Pd2Sc7Te2 [Imm2]
functional: revTPSS
volume of the unit cell: 486.6 Å³
number of formula units Z: 2

InZn2As2 [I4/mmm]
functional: PBEsol
volume of the unit cell: 204.2 Å³
number of atoms in the cell: 10

SnSiO4 [C2221]
functional: PBEsol
volume of the unit cell (24 atoms): 389.8 Å³

ZnNiRuY2 [Imm2]
functional: PBEsol
volume of the unit cell (10 atoms): 185.5 Å³
volume per atom: 18.55 Å³

Na2PO3 [C2/m]
functional: HSE06
volume of the unit cell (24 atoms): 325.9 Å³

Ni3PtSr2 [R-3m]
functional: HSE06
volume of the unit cell (hexagonal axes, Z = 3): 315.9 Å³

Co4PdNiS8 [F-43m]
functional: LDA
volume of the unit cell (56 atoms): 790.1 Å³
volume per atom: 14.11 Å³

Co3Mn8Nb [P3m1]
functional: PBEsol
volume of the unit cell: 133.7 Å³
number of formula units Z: 1

Ni4AlCa [F-43m]
functional: PET-OMat-S (machine-learned potential)
volume of the unit cell: 329.0 Å³
number of formula units Z: 4
volume per atom: 13.71 Å³

ZrCu4S4 [I-42m]
functional: r2SCAN+rVV10
volume of the unit cell: 325.8 Å³
number of atoms in the cell: 18

CoMnB2 [Amm2]
functional: SevenNet-l3i5 (machine-learned potential)
volume of the unit cell: 62.97 Å³
number of formula units Z: 2

GaPd2Zr [P63/mmc]
functional: MACE-MPA-0 (machine-learned potential)
volume of the unit cell (8 atoms): 139.8 Å³

Y4CNS2 [P2/m]
functional: r²SCAN
volume of the unit cell: 146.5 Å³
number of atoms in the cell: 8

Al3As2Sb [P3m1]
functional: LDA
volume of the unit cell: 145.7 Å³
number of formula units Z: 1

PtTa [P4/nmm]
functional: LDA
volume of the unit cell (4 atoms): 64.84 Å³

Ga2Zn2ScSr [P-3m1]
functional: LDA
volume of the unit cell (6 atoms): 117.5 Å³

Sr2SeI2 [P-3m1]
functional: rVV10
volume of the unit cell: 193.9 Å³
number of atoms in the cell: 5

Pb5Sn7Au2Ni6 [Pm]
functional: PET-OMat-S (machine-learned potential)
volume of the unit cell (Z = 1): 434.0 Å³

hexagonal BN
functional: GFN1-xTB (tight binding)
volume of the unit cell (Z = 2): 36.76 Å³
volume per atom: 9.189 Å³

ScTi2In3 [Cmmm]
functional: r²SCAN
volume of the unit cell: 240.8 Å³
number of atoms in the cell: 12

RuZrN2 [R-3m]
functional: PET-OMat-S (machine-learned potential)
volume of the unit cell (hexagonal axes): 128.3 Å³
number of formula units Z: 3

Ge2SbBiTe5 [P3m1]
functional: r2SCAN+rVV10
volume of the unit cell (9 atoms): 275.9 Å³

PdCu5Ir4 [P2/m]
functional: LDA
volume of the unit cell (10 atoms): 126.6 Å³
volume per atom: 12.66 Å³

Al3Ag [P4/mmm]
functional: PBEsol
volume of the unit cell: 65.01 Å³
number of atoms in the cell: 4